First-principles data

Task: estimate the r2SCAN result for Ca3Ga2P4 (Pnnm).
Answer: average Bader volume of Ca 13.8 Å3, average Bader volume of Ga 15.1 Å3 and average Bader volume of P 31.7 Å3